DFT results

AgCoRuF<sub>6</sub> (No. 163) | r2SCAN+U | average Ag Bader charge: 0.85 e | average Co Bader charge: 1.55 e | average Ru Bader charge: 1.79 e | average F Bader charge: -0.70 e